We ran SevenNet-l3i5 (machine-learned potential) on Na2Zn2GeSn (P-6m2) and found that its formation energy is -0.10 eV/atom.
We ran Eliashberg theory (on r2SCAN's linear response, with PBEsol's spin-orbit correction) on tetragonal La5ZnTe4 (I4/m, no. 87) and found that its Sommerfeld coefficient γ in r2SCAN, with any correction for spin-orbit coupling is 13.34 mJ/(mol K²), its superconducting temperature by anisotropic Eliashberg theory in r2SCAN, with any correction for spin-orbit coupling is 0.0 K, its electron-phonon coupling λ is 0.232, its superconducting temperature by isotropic Eliashberg theory in r2SCAN, with any correction for spin-orbit coupling is 0.0 K, its product of λ and the phonons' mean square energy in r2SCAN, with any correction for spin-orbit coupling is 33 meV² and its logarithmic mean energy of the phonons that couple is 10.5 meV.
When monoclinic Y2RuO5 (C2/m, no. 12) is calculated with r2SCAN+rVV10, the formation energy is -2.92 eV/atom.
When orthorhombic La3RuPt (Pnma, no. 62) is calculated with DFT-r2SCAN, the states at the Fermi level is 0.69 per eV per atom.
We ran r2SCAN+rVV10 on Im-3m Cs(110) on P6/mmm Li3N(10-10) and found that its shortest distance across is 3.81 Å and its interface dipole is 0.385 eV.
We ran r2SCAN+rVV10 on Ca3MgTe4 (Pm-3m) and found that its density is 4.44 g/cm³, its energy above competing phases is 45 meV/atom and its cohesive energy is 3.97 eV/atom.
We ran DFT-PBEsol on rhombohedral YSc2Ga2N5 (R3m, no. 160) and found that its volume is 11.1 Å³/atom.
When YSc2In9 (P4/mmm) is calculated with DFT-r2SCAN, the resistivity times mean free path along worst axis is 12.7 ×10⁻¹⁶ Ω m².
We ran DFT-PBEsol on the tetragonal NdNi2Ge2 (1 0 0) surface (I4/mmm, no. 139) (8.1 Å film) and found that its mean distance to the nearest neighbour is 2.436 Å, its distance between the film's outermost nuclei is 6.471 Å and its shortest distance between two atoms is 2.297 Å.
We ran DFT-PBEsol on hexagonal CaTe (calcium telluride) (P6_3/mmc, no. 194) (+1% uniaxial strain along [1-100]) and found that its lowest optical phonon at the zone centre (negative if imaginary) is 84.22 cm⁻¹, its mean lattice thermal conductivity at 300 K is 4.826 W/(m K), its lattice thermal conductivity across the c axis at 300 K is 4.503 W/(m K), its lattice thermal conductivity along the c axis at 300 K is 5.471 W/(m K) and its mean lattice thermal conductivity at 300 K with a single isotope of each element is 4.963 W/(m K).
We ran r2SCAN+rVV10 on Al(001) on TaSi2(10−11) (C40 structure) and found that its work of separation is 2.58 J/m², its work of adhesion (at most twice the metal's surface energy) is 2.39 J/m², its contact angle is 0 degrees and its spacing is 1.44 Å.
When tetragonal ZrNb3C2N2 (P4/mmm, no. 123) (on the lattice of TiNb3C2N2) is calculated with DFT-HSE06, the density of states within about 0.2 eV of the Fermi level is 0.328 states/eV per atom.
When Y3PtO (Cmcm) is calculated with DFT-r2SCAN, the resistivity times mean free path along worst axis is 60.1 ×10⁻¹⁶ Ω m².
We ran DFT-r2SCAN on α-spodumene (LiAlSi2O6) and found that its rms displacement along one axis at 298 K (Li) is 0.133 Å, its rms displacement along one axis at 298 K (Al) is 0.062 Å, its rms displacement along one axis at 298 K (Si) is 0.059 Å and its rms displacement along one axis at 298 K (O) is 0.080 Å.
We ran DFT-r2SCAN on monoclinic Ag3As2O7 (C2/c, no. 15) and found that its volume is 15.4 Å³/atom.
When the tetragonal Ca6MoO8 (1 0 1) surface (I4/mmm, no. 139) (top layer half a layer of Ca, then O) is calculated with r2SCAN+U, the filled surface states above valence top is 0.79 eV, the empty surface states below conduction bottom is 0.29 eV and the tensile surface stress averaged over directions is -0.2 N/m.
We ran DFT-r2SCAN on rhombohedral LaCuGaAl (R3m, no. 160) and found that its field gradient Vzz (La) is 0.00 ×10²¹ V/m², its field gradient Vzz (Cu) is 0.24 ×10²¹ V/m², its field gradient's asymmetry (Cu) is 0.00, its quadrupole coupling size (Cu) is 1.29 MHz, its highest NQR line (Cu) is 0.643 MHz and its field gradient Vzz (Ga) is 0.27 ×10²¹ V/m².
We ran DFT-PBEsol on rhombohedral ordered GaP0.6As0.4 (R3m, no. 160) and found that its elastic constant C13 is 36.74 GPa, its elastic constant C33 is 161.8 GPa, its elastic constant C44 is 43.29 GPa, its Poisson's ratio (Hill average) is 0.241, its Vickers hardness (empirical estimate) is 7.383 GPa and its longitudinal speed of sound in a polycrystal is 5.551 km/s.
We ran r2SCAN+rVV10 on AgPb2HCl6 (P21/c) and found that its volume is 22.8 Å³/atom.
We ran r2SCAN+U on monoclinic Na9U3Si4O20F2 (P2/m, no. 10) and found that its shear modulus is 36.4 GPa, its Young's modulus is 93.2 GPa, its Poisson ratio is 0.28, its density is 4.53 g/cm³, its hydrostatic bulk modulus is 68.8 GPa and its universal anisotropy index is 0.46.
When tetragonal Sr4GaP4 (P4_2/nmc, no. 137) is calculated with r2SCAN+rVV10, the reflectance (450 nm) is 26 %, the reflectance (550 nm) is 25 %, the reflectance (633 nm) is 23 % and the reflectance (650 nm) is 22 %.
We ran DFT-r2SCAN on trigonal AgRhAsO6 (P-31c, no. 163) and found that its Curie Weiss temperature is 35 K.
We ran r2SCAN+rVV10 on tetragonal Cs2OsCl5F (I4mm, no. 107) and found that its formation energy is -1.72 eV/atom.
We ran r2SCAN with HSE06 band edges on Cl on O's site in Nb2P4O15 (P21) (site 2a at 0.16 0.21 0.32) (remark: further charges may be stable) and found that its transition level above valence band (+1/0) is 3.88 eV and its transition level below conduction band (+1/0) is 1.46 eV.
When CrB-type YGe is calculated with DFT-r2SCAN, the formation energy is -1.00 eV/atom.
When holes in orthorhombic Ag2SnTeS2 (Imm2, no. 44) is calculated with HSE06 + spin-orbit coupling, the Seebeck coefficient at 900 K (doping 1e+18 per cm³) is 612 μV/K, the Seebeck coefficient at 900 K (doping 1e+19 per cm³) is 455 μV/K, the Seebeck coefficient at 900 K (doping 1e+20 per cm³) is 267 μV/K and the Seebeck coefficient at 900 K (doping 1e+21 per cm³) is 120 μV/K.
When orthorhombic PdCu6Ge2 (Immm, no. 71) is calculated with DFT-r2SCAN, the quadrupole coupling size (Ge) is 54.8 MHz and the highest NQR line (Ge) is 8.57 MHz.
When monoclinic Ca3Cu2Ge4 (C2/m, no. 12) is calculated with DFT-r2SCAN, the unscreened plasma energy of free electrons is 3.50 eV, the least unscreened plasma energy over polarisations is 2.17 eV, the lowest plasmon is 14.19 eV, the sunlight absorbed by an opaque piece is 53 %, the daylight through a 10 nm film is 33 % and the width of hyperbolic range is 0.00 eV.
When the double perovskite Ca2InNbO6 (0 1 0) surface (top layer O, then O and Ca) is calculated with DFT-r2SCAN, the outer atoms move out from slab middle (O) is -0.26 Å.
We ran DFT-r2SCAN on tetragonal BeGeS2Cl2 (I4_1/a, no. 88) and found that its net magnetic moment is 0.00 μB/atom.
When cubic MgHfCoPt (F-43m, no. 216) is calculated with r2SCAN + spin-orbit coupling, the orbital moments (spins along c, Co) is 0.049 μB, the orbital moments (spins along c, Pt) is 0.030 μB and the orbital moments (spins along a, Co) is 0.052 μB.
When cubic CaIn (Pm-3m, no. 221) (spin-orbit: if heavy) is calculated with DFT-r2SCAN, the logarithmic mean energy of the phonons that couple in r2SCAN, with any correction for spin-orbit coupling is 6.3 meV, the London penetration depth without defects in r2SCAN, with any correction for spin-orbit coupling is 39 nm, the coherence length without defects in r2SCAN, with any correction for spin-orbit coupling is 1213 nm, the product of λ and the phonons' mean square energy in r2SCAN, with any correction for spin-orbit coupling is 54 meV² and the depairing current density without defects is 5.6 MA/cm².